Simulation summary

Task: estimate the DFT (r2SCAN) result for CoAg4Cu5 [P3m1].
Answer: net magnetic moment 0.19 μB/atom

Task: estimate the DFT (r2SCAN) result for Ga₂HfPt₄Sc [#187].
Answer: volume 17.0 Å³/atom

Task: estimate the DFT (r2SCAN) result for ScCu6Zn6 [Immm].
Answer: resistivity times mean free path along worst axis 13.5 ×10⁻¹⁶ Ω m²

Task: estimate the DFT (r2SCAN) result for Ir₇Sn₆Ti₄ [#229].
Answer: volume 17.6 Å³/atom